compound	symmetry	case	theory	result	measured
zincblende GaAs	-	6 GPa	DFT-PBEsol	bulk modulus 97 GPa	GaAs (F-43m) at ambient pressure: bulk modulus = 76 GPa (polycrystal, 298 K)
Cs2NiAs2	Pmma, no. 51	-	DFT-HSE06	computed band gap 1.6 eV	-